Task: estimate the DFT-r2SCAN result for TiFeB3 (space group Cmcm).
Answer: field gradient Vzz (Ti) -1.59 ×10²¹ V/m², field gradient's asymmetry (Ti) 0.63, quadrupole coupling size (Ti) 9.47 MHz, highest NQR line (Ti) 1.94 MHz, field gradient Vzz (Fe) -5.35 ×10²¹ V/m² and field gradient's asymmetry (Fe) 0.27

Task: estimate the r²SCAN+rVV10 result for Rb₃Ag₂Cl₅ (space group Immm).
Answer: mean Bader basin volume (Rb) 26.4 Å³, mean Bader basin volume (Ag) 21.5 Å³ and mean Bader basin volume (Cl) 29.7 Å³

Q: What does DFT-r2SCAN give for La₅ZnSi₂ (space group I4/mcm)?
A: The net moment is 0.06 μB per atom.

Task: estimate the DFT-r2SCAN result for Ca₂Yb(BO₃)₂ (space group C2/m).
Answer: mean Bader charge (Ca) 1.61 e, mean Bader charge (Yb) 1.71 e, mean Bader charge (B) 2.39 e and mean Bader charge (O) -1.62 e

Task: estimate the r²SCAN+rVV10 result for Tl₂Zn₃Cl₈ (space group C2/m).
Answer: energy of formation -1.32 eV per atom

Task: estimate the DFT-r2SCAN result for the 155Gd Mössbauer spectrum of Gd2Ti4O11 (space group C2/c).
Answer: isomer shift against a source in SmPd3 (Gd) 0.58 mm/s, quadrupole coupling (Gd) -3.57 mm/s, field gradient Vzz (Gd) -8.11 ×10²¹ V/m² and field gradient's asymmetry (Gd) 0.89

Q: What does DFT-r2SCAN give for HfAu₈Zn₂ (space group C2/m)?
A: The field gradient Vzz (Hf) is 3.41 ×10²¹ V/m², the quadrupole coupling size (Hf) is 278 MHz, the highest NQR line (Hf) is 59.5 MHz, the field gradient Vzz (Zn) is 1.80 ×10²¹ V/m² and the field gradient's asymmetry (Zn) is 0.08.

Q: What does DFT-r2SCAN give for a random solid solution of In₀.₆₂₅Rh₀.₃₇₅N (space group P6₃mc) (remark: The cell didn't keep the structure that is given, since its atoms lie 0.29 Å (rms) from their sites, so its values are those of a distorted form)?
A: The volume is 14.2 Å³ per atom.

Task: estimate the r²SCAN with HSE06 band edges result for the B(Si) defect in SiC (space group P3m1) (Wyck. 1b, frac. coords. 1/3 2/3 0.2) (remark: further charges may be stable).
Answer: transition level above valence band (0/-1) 0.41 eV and transition level below conduction band (0/-1) 2.23 eV
In the lab, SiC (6H, P63mc) shows a defect level above the valence band of 700 meV (for B, acceptor). In the lab, SiC (phase not stated) shows a defect level above the valence band of 0.3 eV (for B, acceptor, approximate).

Task: estimate the r²SCAN+rVV10 result for CdC₁₀N₂H₈I₂ (space group Cmmm) (remark: elastically unstable).
Answer: elastic constant (C44) -1.0 GPa, elastic constant (C55) 0.7 GPa and elastic constant (C66) 3.4 GPa

Task: estimate the DFT-r2SCAN result for Sr₂Pd₂Al (space group Fdd2).
Answer: states at the Fermi level per eV per atom of its element (Sr 4d) 0.42, states at the Fermi level per eV per atom of its element (Pd 4d) 0.19 and states at the Fermi level per eV per atom of its element (Al 3p) 1.06

Q: What does DFT-r2SCAN give for the (101) surface of SrAu3Al2 (space group Pnma) (ending in 2 Au over Sr and 2 Al)?
A: The tensile surface stress averaged over directions is 0.2 N/m.

Q: What does DFT-r2SCAN give for SrIn₂Sn (space group P2₁/m)?
A: The mean Bader basin volume (Sr) is 22.8 Å³, the mean Bader basin volume (In) is 33.1 Å³ and the mean Bader basin volume (Sn) is 35.7 Å³.

Q: What does DFT-r2SCAN give for PbSi6 (space group P21/m)?
A: The density is 4.00 g/cm³, the energy above competing phases is 30 meV/atom, the cohesive energy is 4.37 eV/atom and the states at Fermi level is 0.09 per eV per atom.

Q: What does DFT-r2SCAN give for Ag5Br2F3 (space group C2/m)?
A: The energy of formation is -0.88 eV per atom.

Q: What does DFT-r2SCAN give for NaTl3Cu4Te2O12 (space group C2/m)?
A: The net moment is 0.00 μB per atom.

Q: What does r²SCAN+rVV10 give for a tantalum nitride (100) [Fm-3m]/AlO₂H(100) [Pnma] stack?
A: The shortest distance across is 2.13 Å and the interface dipole is 0.553 eV.

Q: What does the RPA on formation and cohesion (on r²SCAN's orbitals) give for Ti₃SnO₈ (space group Cmmm)?
A: The cohesive energy by the RPA is 5.92 eV per atom.

Task: estimate the r²SCAN+rVV10 with HSE06 band edges result for the F(S) defect in InSbS₃ (space group Pnma) (4c position, (x, y, z) = (0.31, 0.25, 0.21)) (remark: further charges may be stable).
Answer: zero phonon line (hole capture at charge -1) 1.59 eV, relaxation energy (hole capture at charge -1) 0.66 eV, mean phonon energy (hole capture at charge -1) 17 meV, lower bound on the Huang Rhys factor (hole capture at charge -1) 39.6, classical barrier to nonradiative capture (hole capture at charge -1) 0.33 eV and emission peak if radiative (hole capture at charge -1) 0.93 eV

Task: estimate the r²SCAN+rVV10 result for C₅H₉N₂O₈Sm (space group C222₁).
Answer: mean Bader charge (N) -1.34 e, mean Bader charge (H) 0.27 e, mean Bader charge (Sm) 2.35 e, mean Bader charge (C) 1.64 e and mean Bader charge (O) -1.30 e

Q: What does DFT-r2SCAN give for Mg3Rh4Al (space group P4/mmm)?
A: The field gradient Vzz (Al) is -0.44 ×10²¹ V/m², the field gradient's asymmetry (Al) is 0.00, the quadrupole coupling size (Al) is 1.57 MHz and the highest NQR line (Al) is 0.470 MHz.

Task: estimate the DFT-r2SCAN result for BiCuGe₂S₆ (space group C2/c).
Answer: mean electron mass 0.50 electron masses

Q: What does DFT-r2SCAN give for CaCu₄S₃ (space group R-3m)?
A: The energy of formation is -0.74 eV per atom.

Task: estimate the DFT-r2SCAN result for CaCu2AgAl2 (space group Cmmm).
Answer: field gradient Vzz (Ca) -1.08 ×10²¹ V/m², field gradient's asymmetry (Ca) 0.84, quadrupole coupling size (Ca) 1.06 MHz, highest NQR line (Ca) 0.210 MHz, field gradient Vzz (Cu) -2.22 ×10²¹ V/m² and field gradient's asymmetry (Cu) 0.70